r2SCAN run on BiGaO₂(CO₃) in Pnma, no. 62 finished: total magnetic moment = 0.00 μB per formula unit
r2SCAN run on triuranium heptoxide (U₃O₇) in Immm, no. 71 (remark: the magnetic order is undecided) finished: total magnetic moment = 4.0 μB per formula unit
PBE run on Sc₃Fe₄Ge₄ in Immm, no. 71 finished: total magnetic moment = 0.00 μB per formula unit
PBEsol run on Ti₃AuN in Pm-3m, no. 221 (remark: the magnetic order is undecided) finished: total magnetic moment = 0.48 μB per formula unit
r2SCAN+rVV10 run on diyttrium carbide (Y₂C) in Fd-3m, no. 227 finished: total magnetic moment = 0.5 μB per formula unit
r2SCAN+rVV10 run on C₁₂H₁₂CuN₂O₈ in P-1, no. 2 finished: total magnetic moment = 1.00 μB per formula unit
r2SCAN0 run on NaSr4GdYAl(BO3)6 in P1 (remark: the magnetic order is undecided) finished: total magnetic moment = 7.00 μB per formula unit
r2SCAN run on strontium orthosilicate (Sr₂SiO₄) in I4/mmm, no. 139 finished: total magnetic moment = 0.00 μB per formula unit
r2SCAN run on Sc5Co2In2Ga in P4/mbm finished: total magnetic moment = 0.00 μB per formula unit
PBEsol run on CuAlF₅ in Immm, no. 71 (remark: other calculations of this phase find no net moment) finished: total magnetic moment = 1.00 μB per formula unit
r2SCAN run on LaZr₃C₂N₂ in R-3m, no. 166 finished: total magnetic moment = 0.00 μB per formula unit
r2SCAN+rVV10 run on MnBrF in Pmmn, no. 59 finished: total magnetic moment = 0.00 μB per formula unit
r2SCAN run on WTiV₂O₈ in Pm, no. 6 (remark: another spin order may be lower) finished: total magnetic moment = 3.42 μB per formula unit
r2SCAN+U run on goethite (ferric oxyhydroxide) in Pnma, no. 62 finished: total magnetic moment = 0.00 μB per formula unit
r2SCAN+D4 run on LuBiTe₂S in R3m, no. 160 finished: total magnetic moment = 0.00 μB per formula unit
r2SCAN+rVV10 run on Cu₂ScTe₃ in C2/m, no. 12 finished: total magnetic moment = 0.00 μB per formula unit
r2SCAN+rVV10 run on rutile VO2 in P42/mnm finished: total magnetic moment = 1.00 μB per formula unit
PBE+U run on Ba₃B₂Cr₃O₁₂ in P-62m, no. 189 (remark: another spin order may be lower) finished: total magnetic moment = 6.0 μB per formula unit
HSE06+D3 run on As₂Se₂S in Pmn2₁, no. 31 finished: total magnetic moment = 0.00 μB per formula unit
PBE run on Nb3CoB4 in Immm finished: total magnetic moment = 0.00 μB per formula unit
r2SCAN run on Sc₃SiSe in P2₁/m, no. 11 finished: total magnetic moment = 0.54 μB per formula unit
r2SCAN run on Sc₂Co₂Sn₂C in C2/m, no. 12 finished: total magnetic moment = 0.00 μB per formula unit
rev-vdW-DF2 run on PdI₂Br₂ in P2/c, no. 13 finished: total magnetic moment = 0.00 μB per formula unit
r2SCAN+U run on Cu8Cd2Fe4Sc2Sb2O21 in P1 (remark: the magnetic order is undecided) finished: total magnetic moment = 0.00 μB per formula unit